amorphous Al29Ta27Hf25Si19 oxide; r2SCAN+rVV10 (remark: a learned potential made the glass); Cahill-Pohl minimum thermal conductivity at 300 K 0.92 W/(m K); Cahill-Pohl minimum thermal conductivity at high temperature 1.0 W/(m K); longitudinal speed of sound 4.81 km/s; transverse speed of sound 2.58 km/s
La₂RhY (space group Pnma, No. 62); DFT (r2SCAN); field gradient Vzz (La) -5.21 ×10²¹ V/m²; field gradient's asymmetry (La) 0.75; quadrupole coupling size (La) 26.0 MHz; highest NQR line (La) 5.22 MHz; field gradient Vzz (Y) -7.57 ×10²¹ V/m²; field gradient's asymmetry (Y) 0.20
NaLaMgWO6 (space group C2/m), electrons; HSE06+SOC; Seebeck coefficient at 600 K (doping 1e+18 per cm³) -667 μV/K; Seebeck coefficient at 600 K (doping 1e+19 per cm³) -469 μV/K; Seebeck coefficient at 600 K (doping 1e+20 per cm³) -272 μV/K; Seebeck coefficient at 600 K (doping 1e+21 per cm³) -99 μV/K
Cu₂Mn₃NiO₈ (011̄2) (space group R3̄m, No. 166), Cu-terminated, with Mn₂O₄ beneath; DFT (r2SCAN); work function 4.83 eV
BeHg₂Se₂Te (space group Cmc2₁, No. 36); DFT (r2SCAN); highest zone-centre vibration of the computed cell 491.6 cm⁻¹; energy of mixing from BeHg2Te3 and BeHg2Se3 in the Cmc21 structure 15.10 meV/atom
CoO₃Sn (space group R3̄, No. 148); r2SCAN+U; vibrational free energy (50 K) 65 meV/atom; vibrational free energy (100 K) 64 meV/atom; vibrational free energy (200 K) 56 meV/atom; vibrational free energy (298 K) 40 meV/atom; vibrational free energy (600 K) -45 meV/atom; vibrational free energy (1000 K) -213 meV/atom
CdBeTe2 (space group Pmn21), holes; HSE06+SOC; Seebeck coefficient at 300 K (doping 1e+18 per cm³) 399 μV/K; Seebeck coefficient at 300 K (doping 1e+19 per cm³) 215 μV/K; Seebeck coefficient at 300 K (doping 1e+20 per cm³) 91 μV/K; Seebeck coefficient at 300 K (doping 1e+21 per cm³) 23 μV/K
Pm-3m CsHgF3(110) on Pnma SnSe(100); r2SCAN+rVV10; work of separation 0.589 J/m²; shortest distance across 2.20 Å; interface dipole 0.842 eV
HfFeGe (space group P4/nmm); DFT (r2SCAN) (remark: doubtful: the average over energy may be far from the value at the Fermi level itself, and can even change the other way); density of states within about 0.4 eV of the Fermi level 0.598 states/eV per atom
WSSe on ZrS2; HSE06 with r2SCAN's spin-orbit shift; calculated lower sheet's gap 1.98 eV; calculated upper sheet's gap 1.90 eV
AcO₆ScTe (space group P312, No. 149), -2% uniaxial strain along [0001]; PBEsol+D3(BJ); calculated band gap 2.96 eV
I₆NaNp (space group R3̄, No. 148); r2SCAN+rVV10; cohesive energy 2.82 eV/atom; density 5.17 g/cm³; formation energy with spin-orbit coupling -0.985 eV/atom
Mg₂O₄Si (space group Cmc2₁, No. 36), Re_Mg center (4-fold site), 1 in 12; PET-OMat-S+D3(BJ) (machine-learned potential); substitution energy 8.79 eV
C₂H₆O₆Zn (space group P2₁/c, No. 14); r2SCAN+rVV10; electron density of states mass 6.4 m_e; effective density of conduction states at 300 K 4e+20 per cm³; distance to the next conduction band 0.00 eV; hole mass 2.3 m_e; hole density of states mass 3.2 m_e; effective density of valence states at 300 K 1.4e+20 per cm³
Sr2NiZn3Ge4 (space group P-4m2); DFT (r2SCAN); states at the Fermi level 0.40 per eV per atom
GaGe₂Nb₄Sb₄Si (space group I4̄2m, No. 121); PET-OMat-S (machine-learned potential); bulk modulus 118 GPa
Ge₂PbSi₅ (space group Pmm2, No. 25), +1.2% uniaxial strain along [001]; DFT (PBEsol); volume 22.8 Å³/atom
K4La3CeTe8 (space group R-3m); r2SCAN+rVV10; electrons per atom (filled shells, K 3p) 6.0; band centre from the valence band top (filled shells, K 3p) -14.13 eV; electrons per atom (filled shells, La 5d) 1.8; electrons per atom (filled shells, La 4f) 0.2; band centre from the valence band top (filled shells, La 4f) -1.47 eV; electrons per atom (filled shells, Ce 5d) 1.8
CdHgMg₂Se₄ (space group Cm, No. 8); DFT (r2SCAN); hole mass (harmonic mean over directions) 0.371 m_e
Ga₃NiRu₂ (space group P4/mmm, No. 123); DFT (r2SCAN); volume 13.0 Å³/atom
BaI₈Pb₃ (space group R3̄m, No. 166); r2SCAN+rVV10; field gradient Vzz (Ba) -2.21 ×10²¹ V/m²; field gradient's asymmetry (Ba) 0.00; quadrupole coupling size (Ba) 12.6 MHz; highest NQR line (Ba) 6.30 MHz
Ca2Ag3Zn (space group Cm); DFT (r2SCAN); interband ε2 (0.5 eV) 65; interband ε2 (0.75 eV) 39; interband ε2 (1 eV) 27; interband ε2 (1.25 eV) 22; interband ε2 (1.5 eV) 18; interband ε2 (2 eV) 13
Ni2PtSb6 (space group P-31m); DFT (r2SCAN); states at the Fermi level 0.27 per eV per atom
ilmenite-type GeO₃Zn, Fe_Zn center, 1 in 8; DFT (r2SCAN) (remark: doubtful: the run may have ended in a false, metastable or unconverged electronic or spin state); calculated widest gap near the Fermi level 2.162 eV; calculated gap between filled and empty levels 0.000 eV